Calculated properties

Ti6Ge5 in Ibam was studied in DFT-r2SCAN, where its first-neighbor distance r(Ti–Ge) equals 2.49 Å and its closest Ge–Ge contact distance equals 2.61 Å.
Within DFT-r2SCAN, PrMn6Sn6 in Immm is found to have a first-neighbor distance r(Mn–Sn) of 2.78 Å, a closest Sn–Sn contact distance of 2.88 Å and a first-neighbor distance r(Pr–Sn) of 3.10 Å.
Within DFT-r2SCAN, YSnS in P4/nmm is found to have a first-neighbor distance r(Y–S) of 2.77 Å and a closest Sn–Sn contact distance of 2.82 Å.
Sr2CaSnN in P4/mmm was studied in r2SCAN+rVV10, where its first-neighbor distance r(Ca–N) equals 2.40 Å, its first-neighbor distance r(Sr–N) equals 2.63 Å and its first-neighbor distance r(Sr–Sn) equals 3.56 Å.
Within r2SCAN+rVV10, C6H16I4N2Pb in P2_1/c is found to have a first-neighbor distance r(N–H) of 1.03 Å, a first-neighbor distance r(H–C) of 1.08 Å, a first-neighbor distance r(H–I) of 2.50 Å and a first-neighbor distance r(Pb–I) of 3.19 Å.
Within r2SCAN+rVV10, LaCuTe2 in P2_1/c is found to have a first-neighbor distance r(Cu–Te) of 2.63 Å and a first-neighbor distance r(La–Te) of 3.17 Å.
PrTbO2Br2 in P4mm was studied in r2SCAN+rVV10, where its first-neighbor distance r(Tb–O) equals 2.25 Å, its first-neighbor distance r(Pr–O) equals 2.35 Å, its first-neighbor distance r(Pr–Br) equals 3.20 Å and its first-neighbor distance r(Tb–Br) equals 3.23 Å.
Within r2SCAN+U, SrAgCoF6 in P4_2nm is found to have a first-neighbor distance r(Co–F) of 1.87 Å, a first-neighbor distance r(Ag–F) of 2.35 Å and a first-neighbor distance r(Sr–F) of 2.36 Å.
Na5ReO6 in C2/m was studied in DFT-r2SCAN, where its first-neighbor distance r(Re–O) equals 1.88 Å and its first-neighbor distance r(Na–O) equals 2.28 Å.
CrPO4 (chromium phosphate) in Imma was studied in r2SCAN+U, where its first-neighbor distance r(P–O) equals 1.50 Å and its first-neighbor distance r(Cr–O) equals 1.95 Å.
Within DFT-r2SCAN, CaFeAl3 in Pm-3m is found to have a first-neighbor distance r(Fe–Al) of 2.27 Å and a first-neighbor distance r(Ca–Al) of 3.22 Å.
CuSnF6 in C2/c was studied in r2SCAN+U, where its first-neighbor distance r(Cu–F) equals 1.90 Å and its first-neighbor distance r(Sn–F) equals 1.96 Å.